C5H3NOS in P21/c
functional: r²SCAN+rVV10
E<sub>hull</sub>: 338 meV atom⁻¹
cohesive energy: 5.14 eV atom⁻¹
crystallographic density D<sub>x</sub>: 1.56 g/cm^3

DyWO<sub>4</sub>Cl in C2/m
functional: r²SCAN
Froehlich coupling parameter of the electron polaron: 3.82
electron-polaron binding energy E<sub>b</sub>: 182 meV
polaron mass for electrons: 3.3 m_e
⟨ħω_LO⟩: 45 meV